According to a calculation of effective masses (r²SCAN on HSE06's structure, without spin-orbit coupling), BeGaSiN3 in P2_1, No. 4 (remark: or more) has a mh* along the heaviest direction of 50 m_0.